Computed values

PdZrSe2S2 (#166), temperature: 300 by Boltzmann equation in r2SCAN+rVV10 => mean lattice thermal conductivity at 300 K by the Boltzmann equation in r2SCAN 16.64 W/(m K), lattice thermal conductivity in its worst direction at 300 K by the Boltzmann equation in r2SCAN 1.14 W/(m K), share of the lattice thermal conductivity that is tunnelling between modes at 300 K by the Boltzmann equation in r2SCAN 1 %